Cs3RuF7 (P4/mbm) by DFT-r2SCAN → formation energy relative to the convex hull 0.0 meV atom⁻¹, cohesive energy 3.98 eV atom⁻¹, theoretical density 4.67 g/cm^3
InSe (I4/mcm) by r²SCAN+rVV10 → formation energy relative to the convex hull 98 meV atom⁻¹, cohesive energy 3.23 eV atom⁻¹, theoretical density 5.88 g/cm^3; vs measured: InSe (phase not stated): density = 5560 kg/m³
ordered EuI0.5Br1.5 (P63mc, No. 186) by r²SCAN+rVV10 → formation energy relative to the convex hull 66 meV atom⁻¹, cohesive energy 3.94 eV atom⁻¹, theoretical density 5.00 g/cm^3, energy of formation including the spin-orbit interaction -2.148 eV atom⁻¹
KLi2TiCl6 (P-1, No. 2) by r²SCAN+U+rVV10 → formation energy relative to the convex hull 10 meV atom⁻¹, theoretical density 2.10 g/cm^3
BaCaS2 (P4/nmm) by r²SCAN+rVV10 → formation energy relative to the convex hull 90 meV atom⁻¹, cohesive energy 5.03 eV atom⁻¹, theoretical density 3.56 g/cm^3
Na7O2I2Cl (I4/mmm, No. 139) by DFT-r2SCAN → formation energy relative to the convex hull 6 meV atom⁻¹, cohesive energy 2.95 eV atom⁻¹, theoretical density 3.08 g/cm^3, energy of formation including the spin-orbit interaction -1.528 eV atom⁻¹
Sr4N2Te (Cmcm, No. 63) by r²SCAN+rVV10 → formation energy relative to the convex hull 82 meV atom⁻¹, cohesive energy 3.90 eV atom⁻¹, theoretical density 4.72 g/cm^3, energy of formation including the spin-orbit interaction -1.060 eV atom⁻¹
SrCaNiWO6 (Pc, No. 7) by r²SCAN+U → formation energy relative to the convex hull 12 meV atom⁻¹, theoretical density 6.49 g/cm^3
Bi2InGaO6 (P21/c) by DFT-r2SCAN → formation energy relative to the convex hull 68 meV atom⁻¹, cohesive energy 4.25 eV atom⁻¹, theoretical density 9.13 g/cm^3, energy of formation including the spin-orbit interaction -1.469 eV atom⁻¹
K2Zn(SO4)2 (P21/c, No. 14) by DFT-r2SCAN → formation energy relative to the convex hull 0.0 meV atom⁻¹, cohesive energy 4.29 eV atom⁻¹, theoretical density 2.94 g/cm^3
Mo2O3(PO4)2 (P21/m, No. 11) by DFT-r2SCAN → formation energy relative to the convex hull 9 meV atom⁻¹, cohesive energy 5.46 eV atom⁻¹, theoretical density 3.57 g/cm^3
CsNaNpTe3 (P21/m) by r²SCAN+rVV10 → formation energy relative to the convex hull 98 meV atom⁻¹, cohesive energy 3.55 eV atom⁻¹, theoretical density 5.46 g/cm^3, energy of formation including the spin-orbit interaction -1.153 eV atom⁻¹